Calculated properties

B9Re3Ru2W in No. 186 was studied in DFT (r2SCAN), where its total magnetization equals 0.00 μB per formula unit.

B8Mn3W in No. 69 was studied in DFT (r2SCAN) (remark: another spin order may be lower), where its magnetic moment per formula unit equals 10.03 μB.

LiP in P21/c was studied in DFT (r2SCAN), where its total magnetic moment equals 0.00 μB per formula unit.

Within DFT (r2SCAN), CsTeF5 in Pnma is found to have a net moment m per formula unit of 0.00 Bohr magnetons.